Na3La2TiS6 in C2/m was studied in r2SCAN, where its unit cell volume equals 560.9 Å³, its number of formula units Z equals 2 and its volume per atom equals 23.37 Å³.

Within RPBE, LuTaO4 in P-4m2 is found to have a unit cell volume of 69.60 Å³ and a number of atoms in the cell of 6.

Ti15Al6Bi2As in Fmmm was studied in PBEsol, where its unit cell volume equals 1581 Å³ and its number of formula units Z equals 4.

Ag3GeTe4 in I-42m was studied in r²SCAN+rVV10, where its unit cell volume (16 atoms) equals 488.5 Å³.